Computed values

C$_{10}$H$_{14}$BrN$_3$O$_2$ (Cc, #9)
functional: r²SCAN+rVV10
2p-projected electron count per C site in the occupied bands: 2.7
carbon 2p band centre (filled states only, valence band top at zero): -5.18 eV
1s-projected electron count per H site in the occupied bands: 0.6
hydrogen 1s band centre (filled states only, valence band top at zero): -6.43 eV
2p-projected electron count per O site in the occupied bands: 5.0
oxygen 2p band centre (filled states only, valence band top at zero): -4.15 eV

U$_2$IrC$_2$ (I4/mmm, #139)
functional: r²SCAN
6d-projected electron count per U site in the occupied bands: 2.6
5f-projected electron count per U site in the occupied bands: 2.7
occupied U 5f band centre relative to E$_F$: -1.14 eV
5d-projected electron count per Ir site in the occupied bands: 7.7
occupied Ir 5d band centre relative to E$_F$: -3.16 eV
2p-projected electron count per C site in the occupied bands: 2.9

HfZrTiIn (P4/nmm)
functional: r²SCAN
5s-projected electron count per In site in the occupied bands: 1.1
occupied In 5s band centre relative to E$_F$: -6.32 eV
5p-projected electron count per In site in the occupied bands: 2.6
occupied In 5p band centre relative to E$_F$: -2.48 eV

Rb$_3$ScSb$_2$Te$_6$ (C2/m, #12)
functional: r²SCAN+rVV10
5p-projected electron count per Sb site in the occupied bands: 2.6
5s-projected electron count per Te site in the occupied bands: 1.8
tellurium 5s band centre (filled states only, valence band top at zero): -10.48 eV
5p-projected electron count per Te site in the occupied bands: 4.7
tellurium 5p band centre (filled states only, valence band top at zero): -1.87 eV

PaP$_2$S$_6$ (P4$_2$/m, #84)
functional: r²SCAN+rVV10
6d-projected electron count per Pa site in the occupied bands: 2.3
5f-projected electron count per Pa site in the occupied bands: 1.8
protactinium 5f band centre (filled states only, valence band top at zero): -1.28 eV
3p-projected electron count per P site in the occupied bands: 2.9
3p-projected electron count per S site in the occupied bands: 4.4
sulfur 3p band centre (filled states only, valence band top at zero): -3.76 eV

CaCuScTe2Se (Cmcm)
functional: r²SCAN
3d-projected electron count per Cu site in the occupied bands: 9.8
copper 3d band centre (filled states only, valence band top at zero): -2.46 eV
3d-projected electron count per Sc site in the occupied bands: 1.7
scandium 3d band centre (filled states only, valence band top at zero): -2.77 eV
5s-projected electron count per Te site in the occupied bands: 1.8
tellurium 5s band centre (filled states only, valence band top at zero): -11.27 eV

Rb5SbO4Cl2 (Amm2)
functional: r²SCAN+rVV10
2p-projected electron count per O site in the occupied bands: 5.2
oxygen 2p band centre (filled states only, valence band top at zero): -1.00 eV
3p-projected electron count per Cl site in the occupied bands: 5.8
chlorine 3p band centre (filled states only, valence band top at zero): -1.02 eV

Sr$_2$NpTe$_4$ (Pbam, #55)
functional: r²SCAN+rVV10
6d-projected electron count per Np site in the occupied bands: 2.3
5f-projected electron count per Np site in the occupied bands: 4.0
5s-projected electron count per Te site in the occupied bands: 1.8
5p-projected electron count per Te site in the occupied bands: 4.9

Ra$_2$YBiO$_6$ (Fm$\bar{3}$m, #225)
functional: r²SCAN
2p-projected electron count per O site in the occupied bands: 5.1
oxygen 2p band centre (filled states only, valence band top at zero): -1.34 eV

BaPdGaSn (R3m)
functional: r²SCAN
5p-projected electron count per Ba site in the occupied bands: 6.0
occupied Ba 5p band centre relative to E$_F$: -13.76 eV
4d-projected electron count per Pd site in the occupied bands: 9.4
occupied Pd 4d band centre relative to E$_F$: -3.10 eV
4s-projected electron count per Ga site in the occupied bands: 1.4
occupied Ga 4s band centre relative to E$_F$: -5.89 eV

Ni$_3$Zn$_7$ (C2/m, #12)
functional: r²SCAN
3d-projected electron count per Ni site in the occupied bands: 9.1
occupied Ni 3d band centre relative to E$_F$: -1.80 eV
3d-projected electron count per Zn site in the occupied bands: 10
occupied Zn 3d band centre relative to E$_F$: -7.79 eV

Zr$_9$Mo$_4$Si (P6$_3$/mmc, #194)
functional: r²SCAN
4d-projected electron count per Zr site in the occupied bands: 3.0
occupied Zr 4d band centre relative to E$_F$: -1.59 eV
4d-projected electron count per Mo site in the occupied bands: 5.3
occupied Mo 4d band centre relative to E$_F$: -2.02 eV
3p-projected electron count per Si site in the occupied bands: 3.2
occupied Si 3p band centre relative to E$_F$: -2.81 eV

K$_2$NaCoH$_6$ (Fm$\bar{3}$m, #225)
functional: r²SCAN
3p-projected electron count per K site in the occupied bands: 6.0
potassium 3p band centre (filled states only, valence band top at zero): -13.11 eV
3d-projected electron count per Co site in the occupied bands: 7.9
cobalt 3d band centre (filled states only, valence band top at zero): -0.54 eV
1s-projected electron count per H site in the occupied bands: 1.4
hydrogen 1s band centre (filled states only, valence band top at zero): -2.43 eV

Ti3Fe4Ge4 (Immm)
functional: r²SCAN
3d-projected electron count per Ti site in the occupied bands: 2.9
occupied Ti 3d band centre relative to E$_F$: -1.87 eV
3d-projected electron count per Fe site in the occupied bands: 6.8
occupied Fe 3d band centre relative to E$_F$: -2.63 eV
4s-projected electron count per Ge site in the occupied bands: 1.4
occupied Ge 4s band centre relative to E$_F$: -9.59 eV

YPd$_5$Al$_2$ (I4/mmm, #139)
functional: r²SCAN
4d-projected electron count per Y site in the occupied bands: 2.0
occupied Y 4d band centre relative to E$_F$: -2.85 eV
4d-projected electron count per Pd site in the occupied bands: 9.3
occupied Pd 4d band centre relative to E$_F$: -3.44 eV
3p-projected electron count per Al site in the occupied bands: 2.2
occupied Al 3p band centre relative to E$_F$: -4.17 eV

Y5O4(TeO3)2Br3 (C2/m)
functional: r²SCAN
4p-projected electron count per Br site in the occupied bands: 5.5
bromine 4p band centre (filled states only, valence band top at zero): -1.05 eV
2p-projected electron count per O site in the occupied bands: 4.9
oxygen 2p band centre (filled states only, valence band top at zero): -2.17 eV

SrCaGaGeN (P2$_1$/m, #11)
functional: r²SCAN
4s-projected electron count per Ga site in the occupied bands: 1.0
gallium 4s band centre (filled states only, valence band top at zero): -7.34 eV
4p-projected electron count per Ga site in the occupied bands: 1.9
gallium 4p band centre (filled states only, valence band top at zero): -3.81 eV
4s-projected electron count per Ge site in the occupied bands: 1.4
germanium 4s band centre (filled states only, valence band top at zero): -8.21 eV

Pd$_4$CuAu$_3$ (I4/mmm, #139)
functional: r²SCAN
4d-projected electron count per Pd site in the occupied bands: 9.4
occupied Pd 4d band centre relative to E$_F$: -2.16 eV
3d-projected electron count per Cu site in the occupied bands: 9.8
occupied Cu 3d band centre relative to E$_F$: -1.94 eV
5d-projected electron count per Au site in the occupied bands: 9.7
occupied Au 5d band centre relative to E$_F$: -4.10 eV

Cs$_2$Ag$_2$ZrSe$_4$ (C222, #21)
functional: r²SCAN+rVV10
5p-projected electron count per Cs site in the occupied bands: 6.0
cesium 5p band centre (filled states only, valence band top at zero): -8.29 eV
4d-projected electron count per Ag site in the occupied bands: 9.8
silver 4d band centre (filled states only, valence band top at zero): -3.45 eV
4d-projected electron count per Zr site in the occupied bands: 2.9
4p-projected electron count per Se site in the occupied bands: 4.8

Fr$_6$Po$_2$O (P$\bar{3}$m1, #164)
functional: r²SCAN+rVV10
6p-projected electron count per Po site in the occupied bands: 5.3
polonium 6p band centre (filled states only, valence band top at zero): -0.54 eV
2p-projected electron count per O site in the occupied bands: 5.4
oxygen 2p band centre (filled states only, valence band top at zero): -0.30 eV

ScHf$_2$Zr$_3$ (P$\bar{6}$2m, #189)
functional: r²SCAN
3d-projected electron count per Sc site in the occupied bands: 1.8
occupied Sc 3d band centre relative to E$_F$: -1.25 eV
5d-projected electron count per Hf site in the occupied bands: 3.1
occupied Hf 5d band centre relative to E$_F$: -1.37 eV
4d-projected electron count per Zr site in the occupied bands: 3.1
occupied Zr 4d band centre relative to E$_F$: -1.41 eV

Ca$_2$LaRh (Cmcm, #63)
functional: r²SCAN
5d-projected electron count per La site in the occupied bands: 2.4
occupied La 5d band centre relative to E$_F$: -1.69 eV
4f-projected electron count per La site in the occupied bands: 0.2
occupied La 4f band centre relative to E$_F$: -2.17 eV
4d-projected electron count per Rh site in the occupied bands: 8.6
occupied Rh 4d band centre relative to E$_F$: -2.45 eV

SrPd$_8$Cu$_4$ (I4/mmm, #139)
functional: r²SCAN
4d-projected electron count per Pd site in the occupied bands: 9.5
occupied Pd 4d band centre relative to E$_F$: -2.31 eV
3d-projected electron count per Cu site in the occupied bands: 9.8
occupied Cu 3d band centre relative to E$_F$: -2.22 eV

ordered Zr$_{0.5}$Ti$_{0.5}$NiSn (Pm, #6)
functional: r²SCAN
5s-projected electron count per Sn site in the occupied bands: 1.4
tin 5s band centre (filled states only, valence band top at zero): -7.67 eV
5p-projected electron count per Sn site in the occupied bands: 3.2
tin 5p band centre (filled states only, valence band top at zero): -2.53 eV

Cd$_3$In$_2$S$_6$ (R3, #146)
functional: r²SCAN+rVV10
4d-projected electron count per Cd site in the occupied bands: 10
cadmium 4d band centre (filled states only, valence band top at zero): -7.54 eV
5s-projected electron count per In site in the occupied bands: 0.9
indium 5s band centre (filled states only, valence band top at zero): -6.34 eV
5p-projected electron count per In site in the occupied bands: 1.5
3p-projected electron count per S site in the occupied bands: 4.9

Fe$_6$B$_2$P (Immm, #71)
functional: r²SCAN
3d-projected electron count per Fe site in the occupied bands: 6.8
occupied Fe 3d band centre relative to E$_F$: -2.89 eV
2p-projected electron count per B site in the occupied bands: 2.8
occupied B 2p band centre relative to E$_F$: -5.20 eV
3p-projected electron count per P site in the occupied bands: 3.8
occupied P 3p band centre relative to E$_F$: -5.90 eV

C$_{13}$H$_{13}$NOSe (P$\bar{1}$, #2)
functional: r²SCAN+rVV10
2p-projected electron count per N site in the occupied bands: 3.1
nitrogen 2p band centre (filled states only, valence band top at zero): -7.03 eV
4p-projected electron count per Se site in the occupied bands: 4.4
selenium 4p band centre (filled states only, valence band top at zero): -1.09 eV

AcPt2Si2 (P4/nmm)
functional: r²SCAN
3p-projected electron count per Si site in the occupied bands: 2.7
occupied Si 3p band centre relative to E$_F$: -3.87 eV

YSc2Ni2 (P4/mbm)
functional: r²SCAN
4d-projected electron count per Y site in the occupied bands: 2.4
occupied Y 4d band centre relative to E$_F$: -1.74 eV
3d-projected electron count per Sc site in the occupied bands: 1.8
occupied Sc 3d band centre relative to E$_F$: -1.81 eV
3d-projected electron count per Ni site in the occupied bands: 8.9
occupied Ni 3d band centre relative to E$_F$: -1.99 eV

CaAgIn (P-62m)
functional: r²SCAN
4d-projected electron count per Ag site in the occupied bands: 9.8
occupied Ag 4d band centre relative to E$_F$: -5.27 eV
5s-projected electron count per In site in the occupied bands: 1.5
occupied In 5s band centre relative to E$_F$: -5.42 eV
5p-projected electron count per In site in the occupied bands: 2.8
occupied In 5p band centre relative to E$_F$: -2.16 eV

Pd$_4$AlSn (Pnma, #62)
functional: r²SCAN
4d-projected electron count per Pd site in the occupied bands: 9.4
occupied Pd 4d band centre relative to E$_F$: -3.02 eV
3p-projected electron count per Al site in the occupied bands: 2.0
occupied Al 3p band centre relative to E$_F$: -3.72 eV
5s-projected electron count per Sn site in the occupied bands: 1.3
occupied Sn 5s band centre relative to E$_F$: -8.01 eV

Ba3Sr7Ca2 (Cmmm)
functional: r²SCAN
5p-projected electron count per Ba site in the occupied bands: 6.0
occupied Ba 5p band centre relative to E$_F$: -14.59 eV